compound; symmetry; functional; result
cubic BaPt4Sn12; Im-3; r2SCAN; "unscreened intraband plasma energy 3.19 eV; lowest bulk plasmon energy 13.27 eV; fraction of incident sunlight absorbed by an opaque specimen 36 %; visible transmittance T_vis at a film thickness of 10 nm 21 %; interband ε_2 averaged over 800–2500 nm 58"
tetragonal MgInAl2; P4mm; r2SCAN; "unscreened intraband plasma energy 9.91 eV; minimum principal-axis bare plasma energy ħω_p,min 8.58 eV; lowest bulk plasmon energy 13.03 eV; −ε′/ε″ (633 nm) 2.1; fraction of incident sunlight absorbed by an opaque specimen 11 %; visible transmittance T_vis at a film thickness of 10 nm 10 %"